Calculated properties

With r2SCAN+rVV10, we obtain for a MoSe2 (0001) [P6_3/mmc]/CrGeTe3 (0001) [R-3] stack a work of separation W_sep of 0.288 J/m², a shortest interatomic distance across the interface of 3.77 Å and an interfacial dipole of 0.0906 eV.
With r2SCAN with HSE06's shift, we obtain for amorphous As11Ge11Se62Te16 (remark: a learned potential made the glass) a refractive index at 1550 nm of 2.881.